| Formula | Space group | Theory | Calculated band gap [eV] |
|---|---|---|---|
| BeCaAsH | R-3m | r2SCAN | 1.03 |